DFT results

Formula & Symmetry & Theory & Result \\
\hline
BaFeCr2O8 & P-1 & r²SCAN+U & unit cell volume 180.7 Å³; number of atoms in the cell 12 \\
anti-CdI2-type Ti2O & P-3m1 & DFT (r2SCAN) & cell volume 36.50 Å³; number of atoms in the cell 3; volume per atom 12.17 Å³ \\